DFT results

As1 Na1 Te2 (R-3m, No. 166), temperature: 300 by PET-OMAD, anharmonic (SCPH), at 300 K (on a structure that the potential relaxed and DFT didn't) → MLIP-based SCPH volume V at T = 300 K 28.74 A^3/atom, lattice vibrational entropy at T = 300 K (SCPH, ML force field) 179.6 J/(mol K)
hexagonal Li3P by PET-OMAD-S (machine-learned potential) → lowest optical phonon frequency at Γ (imaginary shown as negative) 125.4 cm^-1, linear CTE α_avg (300 K) 21.96 ×10⁻⁶ K⁻¹, CTE perpendicular to c at 300 K 25.91 ×10⁻⁶ K⁻¹, c-axis coefficient of thermal expansion (CTE) at 300 K 14.05 ×10⁻⁶ K⁻¹, Gruneisen gamma at 300 K 1.099, heat capacity at constant pressure (300 K) 84.20 J/(mol K)
HfSc3N4 (hafnium scandium nitride) (Pm-3m, No. 221) by GGA-PBEsol → linear CTE α_avg (300 K) 6.636 ×10⁻⁶ K⁻¹, Gruneisen gamma at 300 K 1.684, heat capacity at constant pressure (300 K) 152.56 J/(mol K), S_298.15 126.72 J/(mol K)
delafossite CuGaO2 by GGA-PBEsol → lowest optical phonon frequency at Γ (imaginary shown as negative) 130.6 cm^-1, linear CTE α_avg (300 K) 6.898 ×10⁻⁶ K⁻¹, CTE perpendicular to c at 300 K 9.273 ×10⁻⁶ K⁻¹, c-axis coefficient of thermal expansion (CTE) at 300 K 2.148 ×10⁻⁶ K⁻¹, Gruneisen gamma at 300 K 1.107, heat capacity at constant pressure (300 K) 78.16 J/(mol K)
wolframite-type ScTaO4 by PET-OMAD-S (machine-learned potential) → linear CTE α_avg (300 K) 4.042 ×10⁻⁶ K⁻¹, Gruneisen gamma at 300 K 0.781, heat capacity at constant pressure (300 K) 113.58 J/(mol K), S_298.15 108.72 J/(mol K)
ThPtSi (thorium platinum silicide) (P-6m2, No. 187), at: A by PBEsol, harmonic → edge ratio ν_high/ν_low of the lowest-frequency vibrational band gap calculated with PBEsol (1 if no gap opens) 1.07, PBEsol zero-point energy 27.2 meV per atom, vibrational entropy at 298 K (PBEsol) 120.6 J/(mol K), constant-volume heat capacity at 298 K (PBEsol, harmonic approximation) 70.5 J/(mol K), minimum A-point phonon frequency (PBEsol, imaginary modes given as negative) 56 cm^-1
ordered Na0.75Li0.25 (Fm-3m, No. 225) by GGA-PBEsol (remark: doubtful) → linear CTE α_avg (300 K) 56.67 ×10⁻⁶ K⁻¹, Gruneisen gamma at 300 K 1.195, heat capacity at constant pressure (300 K) 26.11 J/(mol K), S_298.15 43.92 J/(mol K)
TmZn5 (P6/mmm) by r2SCAN, quasi-harmonic to first order, at constant pressure, with the electrons' part, if any → C_P (r²SCAN, T = 300 K) 149.4 J/(mol K)